| formula | symmetry | system | functional | remark | result |
|---|---|---|---|---|---|
| Ca<sub>3</sub>La<sub>2</sub> | R-3m | - | PBEsol | without LO-TO splitting | highest Γ-point phonon frequency 147 cm⁻¹ |
| D022 titanium trialuminide | I4/mmm | V<sub>Ti</sub><sup>×</sup> center, Ti-rich conditions | r2SCAN | - | formation energy before geometry optimization 2.90 eV; ΔM<sub>net</sub> 0.0 Bohr magnetons |
| FeRh<sub>2</sub>Zn | P4/mmm | - | r2SCAN+SOC | - | local orbital moment on Rh for spin quantisation along the a axis 0.030 Bohr magnetons |
| Ba<sub>2</sub>Cl<sub>2</sub>FH | P-4m2 | - | vdW-DF2 | - | G<sub>Hill</sub> 18.72 GPa; Young's modulus (Voigt–Reuss–Hill average) 48.44 GPa; stiffness matrix element C11 66.71 GPa; stiffness matrix element C12 22.16 GPa; stiffness matrix element C13 29.89 GPa |